DFT results

Task: estimate the r2SCAN and r2SCAN+rVV10 result for Au2GeS2Se2Sr [C2] (remark: signs depend on the cell's orientation).
Answer: r22 Pockels coefficient -0.22 pm/V and r52 Pockels coefficient 0.07 pm/V

Q: What does DFT (r2SCAN) give for HgZnS2 [Pmc21] (remark: signs depend on the cell's orientation)?
A: The r33 Pockels coefficient is -6.96 pm/V, the r23 Pockels coefficient is 5.18 pm/V, the r51 Pockels coefficient is 4.32 pm/V, the r42 Pockels coefficient is 2.76 pm/V and the r13 Pockels coefficient is 2.08 pm/V.

Task: estimate the DFT (r2SCAN) result for Ca7NbSi4O17F [Pc] (remark: signs depend on the cell's orientation).
Answer: r33 Pockels coefficient 0.11 pm/V, r13 Pockels coefficient 0.09 pm/V, r42 Pockels coefficient -0.03 pm/V and r62 Pockels coefficient 0.01 pm/V

Q: What does r2SCAN and r2SCAN+rVV10 give for Y2Ag2Te3S [Cm] (remark: signs depend on the cell's orientation)?
A: The r33 Pockels coefficient is -5.76 pm/V, the r11 Pockels coefficient is 4.48 pm/V, the r42 Pockels coefficient is -2.31 pm/V, the r23 Pockels coefficient is -2.10 pm/V, the r31 Pockels coefficient is -1.31 pm/V and the r53 Pockels coefficient is -1.18 pm/V.

Task: estimate the DFT (r2SCAN) result for MgNa2O4Si [Pc] (remark: signs depend on the cell's orientation).
Answer: r11 Pockels coefficient -1.22 pm/V, r31 Pockels coefficient 0.79 pm/V, r53 Pockels coefficient 0.54 pm/V, r62 Pockels coefficient 0.52 pm/V, r21 Pockels coefficient 0.46 pm/V and r23 Pockels coefficient -0.11 pm/V

Task: estimate the DFT (r2SCAN) result for γ-phosphorus(V) nitride [Imm2] (remark: signs depend on the cell's orientation).
Answer: r33 Pockels coefficient 2.10 pm/V, r23 Pockels coefficient 1.90 pm/V, r42 Pockels coefficient 1.74 pm/V, r51 Pockels coefficient -0.58 pm/V and r13 Pockels coefficient 0.54 pm/V

Task: estimate the r2SCAN and r2SCAN+rVV10 result for the lithium tin selenide Li2SnSe3 [Cc] (remark: signs depend on the cell's orientation).
Answer: r33 Pockels coefficient -5.29 pm/V, r11 Pockels coefficient -2.38 pm/V, r53 Pockels coefficient -2.19 pm/V, r13 Pockels coefficient 1.54 pm/V, r21 Pockels coefficient 1.13 pm/V and r42 Pockels coefficient 1.01 pm/V

Task: estimate the DFT (r2SCAN) result for sodium nitrite (NaNO2) [Imm2] (remark: signs depend on the cell's orientation).
Answer: r23 Pockels coefficient -2.26 pm/V, r42 Pockels coefficient -2.16 pm/V, r33 Pockels coefficient -2.14 pm/V, r51 Pockels coefficient -0.73 pm/V and r13 Pockels coefficient -0.64 pm/V